Task: estimate the r2SCAN+rVV10 result for C20H22N2O10 (space group P-1).
Answer: DOS effective mass md* of the conduction band 3.3 m0, electron effective density of states (Nc) at 300 K 1.5e+20 cm⁻³, energy of the next conduction band above the lowest one 1.61 eV, effective mass of holes 33 m0, hole DOS mass mdh 20 m0 and effective DOS Nv (T = 300 K) 2.3e+21 cm⁻³

Q: What does r2SCAN+rVV10 give for HgGeBr2 (space group R3m)?
A: The DOS effective mass md* of the conduction band is 0.36 m0, the electron effective density of states (Nc) at 300 K is 5.4e+18 cm⁻³, the energy of the next conduction band above the lowest one is 1.08 eV, the effective mass of holes is 0.80 m0, the hole DOS mass mdh is 3.1 m0 and the effective DOS Nv (T = 300 K) is 1.4e+20 cm⁻³.

Q: What does r2SCAN give for AuGeAs (space group C2)?
A: The DOS effective mass md* of the conduction band is 0.51 m0, the electron effective density of states (Nc) at 300 K is 9.2e+18 cm⁻³, the energy of the next conduction band above the lowest one is 0.51 eV, the effective mass of holes is 0.21 m0, the hole DOS mass mdh is 0.66 m0 and the effective DOS Nv (T = 300 K) is 1.4e+19 cm⁻³.

Q: What does r2SCAN give for Lu2CrH6 (space group Fm-3m)?
A: The DOS effective mass md* of the conduction band is 0.98 m0, the electron effective density of states (Nc) at 300 K is 2.4e+19 cm⁻³, the energy of the next conduction band above the lowest one is 1.15 eV, the effective mass of holes is 4.9 m0, the hole DOS mass mdh is 23 m0 and the effective DOS Nv (T = 300 K) is 2.8e+21 cm⁻³.

Task: estimate the r2SCAN+U result for Cu5Mn2O10 (space group P-1).
Answer: DOS effective mass md* of the conduction band 9.8 m0, electron effective density of states (Nc) at 300 K 7.7e+20 cm⁻³, CB1–CB2 separation within the CBM spin channel 0.01 eV, effective mass of holes 9.1 m0, hole DOS mass mdh 9.5 m0 and effective DOS Nv (T = 300 K) 7.3e+20 cm⁻³

Task: estimate the r2SCAN+U result for MnVF6 (space group P-1).
Answer: DOS effective mass md* of the conduction band 4.5 m0, electron effective density of states (Nc) at 300 K 2.4e+20 cm⁻³, CB1–CB2 separation within the CBM spin channel 0.06 eV, energy separation to the opposite-spin conduction band minimum 0.95 eV, effective mass of holes 7.9 m0 and hole DOS mass mdh 6.2 m0

Task: estimate the r2SCAN+U+rVV10 result for K2MoI4Cl2 (space group C2/m).
Answer: DOS effective mass md* of the conduction band 1.3 m0, electron effective density of states (Nc) at 300 K 3.8e+19 cm⁻³, CB1–CB2 separation within the CBM spin channel 2.26 eV, energy separation to the opposite-spin conduction band minimum 1.63 eV, effective mass of holes 0.93 m0 and hole DOS mass mdh 0.97 m0

Task: estimate the r2SCAN result for NaMoSbO5 (space group P21/c).
Answer: DOS effective mass md* of the conduction band 7.7 m0, electron effective density of states (Nc) at 300 K 5.4e+20 cm⁻³, energy of the next conduction band above the lowest one 0.00 eV, effective mass of holes 6.7 m0, hole DOS mass mdh 7.1 m0 and effective DOS Nv (T = 300 K) 4.7e+20 cm⁻³

Q: What does r2SCAN+rVV10 give for Cs2NaAlCl6 (space group Fm-3m)?
A: The DOS effective mass md* of the conduction band is 0.46 m0, the electron effective density of states (Nc) at 300 K is 7.7e+18 cm⁻³, the energy of the next conduction band above the lowest one is 1.86 eV, the effective mass of holes is 2.4 m0, the hole DOS mass mdh is 8.4 m0 and the effective DOS Nv (T = 300 K) is 6.1e+20 cm⁻³.

Task: estimate the r2SCAN result for Cs2PdHg2H4 (space group I4/mmm).
Answer: DOS effective mass md* of the conduction band 1.2 m0, electron effective density of states (Nc) at 300 K 3.5e+19 cm⁻³, energy of the next conduction band above the lowest one 0.63 eV, effective mass of holes 0.13 m0, hole DOS mass mdh 1.9 m0 and effective DOS Nv (T = 300 K) 6.8e+19 cm⁻³

Q: What does r2SCAN+rVV10 give for Cs2CeSnS4 (space group P2/m)?
A: The DOS effective mass md* of the conduction band is 21 m0, the electron effective density of states (Nc) at 300 K is 2.3e+21 cm⁻³, the energy of the next conduction band above the lowest one is 0.00 eV, the effective mass of holes is 1.1 m0, the hole DOS mass mdh is 2.1 m0 and the effective DOS Nv (T = 300 K) is 7.4e+19 cm⁻³.

Q: What does r2SCAN+U+rVV10 give for Cs2KCrCl6 (space group Fm-3m)?
A: The DOS effective mass md* of the conduction band is 10 m0, the electron effective density of states (Nc) at 300 K is 7.9e+20 cm⁻³, the CB1–CB2 separation within the CBM spin channel is 0.00 eV, the effective mass of holes is 11 m0, the hole DOS mass mdh is 21 m0 and the effective DOS Nv (T = 300 K) is 2.5e+21 cm⁻³.

Q: What does r2SCAN give for LiSr2NTe (space group P4/mmm)?
A: The DOS effective mass md* of the conduction band is 0.26 m0, the electron effective density of states (Nc) at 300 K is 3.4e+18 cm⁻³, the energy of the next conduction band above the lowest one is 1.01 eV, the effective mass of holes is 0.85 m0, the hole DOS mass mdh is 3.6 m0 and the effective DOS Nv (T = 300 K) is 1.7e+20 cm⁻³.

Task: estimate the r2SCAN result for CdAl2SiO6 (space group C2/c).
Answer: DOS effective mass md* of the conduction band 0.46 m0, electron effective density of states (Nc) at 300 K 7.8e+18 cm⁻³, energy of the next conduction band above the lowest one 2.13 eV, effective mass of holes 14 m0, hole DOS mass mdh 16 m0 and effective DOS Nv (T = 300 K) 1.6e+21 cm⁻³

Q: What does r2SCAN+rVV10 give for vacancy-ordered double perovskite Rb2SnBr6 (space group Fm-3m)?
A: The DOS effective mass md* of the conduction band is 0.34 m0, the electron effective density of states (Nc) at 300 K is 4.9e+18 cm⁻³, the energy of the next conduction band above the lowest one is 3.70 eV, the effective mass of holes is 1.5 m0, the hole DOS mass mdh is 5.9 m0 and the effective DOS Nv (T = 300 K) is 3.6e+20 cm⁻³.

Task: estimate the r2SCAN result for InAlP2 (space group I-42d).
Answer: DOS effective mass md* of the conduction band 0.45 m0, electron effective density of states (Nc) at 300 K 7.7e+18 cm⁻³, energy of the next conduction band above the lowest one 0.34 eV, effective mass of holes 0.57 m0, hole DOS mass mdh 1.2 m0 and effective DOS Nv (T = 300 K) 3.3e+19 cm⁻³

Task: estimate the r2SCAN result for Na2RhH2F8 (space group C2/m).
Answer: DOS effective mass md* of the conduction band 17 m0, electron effective density of states (Nc) at 300 K 1.8e+21 cm⁻³, CB1–CB2 separation within the CBM spin channel 2.34 eV, energy separation to the opposite-spin conduction band minimum 1.93 eV, effective mass of holes 15 m0 and hole DOS mass mdh 9.0 m0

Q: What does r2SCAN+rVV10 give for Cs2RbRuCl6 (space group Fm-3m)?
A: The DOS effective mass md* of the conduction band is 3.5 m0, the electron effective density of states (Nc) at 300 K is 1.7e+20 cm⁻³, the CB1–CB2 separation within the CBM spin channel is 1.61 eV, the energy separation to the opposite-spin conduction band minimum is 1.26 eV, the effective mass of holes is 7.4 m0 and the hole DOS mass mdh is 6.3 m0.

Task: estimate the r2SCAN+rVV10 result for Cs2Ga2As2O (space group C2/m).
Answer: DOS effective mass md* of the conduction band 0.92 m0, electron effective density of states (Nc) at 300 K 2.2e+19 cm⁻³, energy of the next conduction band above the lowest one 0.86 eV, effective mass of holes 1.5 m0, hole DOS mass mdh 5.4 m0 and effective DOS Nv (T = 300 K) 3.2e+20 cm⁻³

Task: estimate the r2SCAN result for Cs2CuF5 (space group P4/mmm).
Answer: DOS effective mass md* of the conduction band 11 m0, electron effective density of states (Nc) at 300 K 9.7e+20 cm⁻³, CB1–CB2 separation within the CBM spin channel 0.82 eV, hole DOS mass mdh 21 m0, effective DOS Nv (T = 300 K) 2.5e+21 cm⁻³ and energy separation to the next valence band of the same spin 0.51 eV

Task: estimate the r2SCAN+rVV10 result for Rb4TlI5 (space group Immm).
Answer: DOS effective mass md* of the conduction band 2.2 m0, electron effective density of states (Nc) at 300 K 8.1e+19 cm⁻³, energy of the next conduction band above the lowest one 0.00 eV, effective mass of holes 1.2 m0, hole DOS mass mdh 4.4 m0 and effective DOS Nv (T = 300 K) 2.3e+20 cm⁻³

Q: What does r2SCAN+U give for Mg2TaVO6 (space group R3)?
A: The DOS effective mass md* of the conduction band is 16 m0, the electron effective density of states (Nc) at 300 K is 1.6e+21 cm⁻³, the CB1–CB2 separation within the CBM spin channel is 0.77 eV, the effective mass of holes is 12 m0, the hole DOS mass mdh is 11 m0 and the effective DOS Nv (T = 300 K) is 8.6e+20 cm⁻³.

Q: What does r2SCAN give for AcIrF7 (space group P21)?
A: The DOS effective mass md* of the conduction band is 19 m0, the electron effective density of states (Nc) at 300 K is 2.1e+21 cm⁻³, the CB1–CB2 separation within the CBM spin channel is 0.00 eV, the energy separation to the opposite-spin conduction band minimum is 2.52 eV, the effective mass of holes is 22 m0 and the hole DOS mass mdh is 16 m0.

Q: What does r2SCAN give for EuSiN2 (space group I-42d)?
A: The DOS effective mass md* of the conduction band is 2.8 m0, the electron effective density of states (Nc) at 300 K is 1.2e+20 cm⁻³, the CB1–CB2 separation within the CBM spin channel is 0.31 eV, the energy separation to the opposite-spin conduction band minimum is 0.84 eV, the effective mass of holes is 16 m0 and the hole DOS mass mdh is 9.0 m0.